Computed values

DFT-r2SCAN predicts that Ca$_{3}$B$_{4}$H$_{12}$O$_{3}$ (Cmc2$_{1}$, #36) has a hole effective mass along the a axis of 1.6 m_0, a hole effective mass along b of 4.3 m_0 and a hole effective mass along [001] of 5.5 m_0.